| formula | symmetry | system | theory | remark | result |
|---|---|---|---|---|---|
| ZnO(0001)A deposited on WSe<sub>2</sub>(0001) | - | - | r2SCAN+rVV10 with HSE06 band edges | - | valence offset (film less substrate) -0.591 eV; conduction offset (film less substrate) 0.515 eV |
| cubic CdS(111)A grown on Ag<sub>2</sub>BaSnS<sub>4</sub>(100) | - | - | r2SCAN+rVV10 | - | work of separation 0.52 J/m²; shortest distance across 2.10 Å; interface dipole -0.07 eV |
| Ag5Sb | Cmmm | - | r²SCAN | - | colour CIELAB (L*) 83; colour CIELAB (a*) -1; colour CIELAB (b*) 4; colour CIELAB (C*) 4 |
| GaMg<sub>2</sub>PN<sub>4</sub> | Pmn2<sub>1</sub> | - | r2SCAN+rVV10 | - | bulk modulus 173 GPa |
| GaAl<sub>6</sub>As<sub>5</sub>Bi<sub>2</sub> | R3m | - | GGA-PBEsol | - | shear modulus (Hill average) 30.08 GPa; Young's modulus (Hill average) 77.23 GPa; elastic constant C11 102.6 GPa; elastic constant C12 41.05 GPa; elastic constant C13 32.52 GPa; elastic constant C33 118.0 GPa |
| amorphous Ta0.9Sc0.1O2.06N0.23 on GaN | - | - | r2SCAN with hybrid band edges | a learned potential made the glass | hole barrier 0.587 eV |
| GaHg<sub>2</sub>AgTe<sub>4</sub> | I-42m | - | HSE | - | theoretical least direct gap 0.61 eV; theoretical band gap with spin-orbit coupling 0.33 eV; theoretical least direct gap with spin-orbit coupling 0.33 eV |
| Cs<sub>3</sub>AsS<sub>4</sub> | Pnma | sulfur on the arsenic site (S<sub>As</sub>) | r2SCAN+rVV10 with HSE06 band edges | - | zero phonon line (hole capture at charge 0) 2.09 eV; relaxation energy (hole capture at charge 0) 0.80 eV; mean phonon energy (hole capture at charge 0) 36 meV; lower bound on the Huang Rhys factor (hole capture at charge 0) 22.1; classical barrier to nonradiative capture (hole capture at charge 0) 0.51 eV; emission peak if radiative (hole capture at charge 0) 1.28 eV |